Calculated properties

Li4HgSb2 (R-3m)
functional: r2SCAN+rVV10
total spin moment per formula unit: 0.00 μB